DFT results

## tetragonal Ni4PtAl5 (P4/mmm)
r²SCAN results
remark: metallic, and in good metals electrons carry most of the heat
electronic part of the thermal conductivity at 300 K derived from the electrical resistivity via the W–F law: 65 W/(m·K)
ratio of bulk modulus to shear modulus: 2.58
longitudinal speed of sound: 6.02 km/s
transverse wave speed cT: 3.04 km/s
mean acoustic wave velocity: 3.41 km/s
characteristic Debye temperature Θ: 440 K
theoretical minimum κL: 1.3 W/(m·K)

## orthorhombic LaZnInSe3 (Pnma)
r2SCAN+rVV10 results
energy separation ΔE to the next valence band: 0.21 eV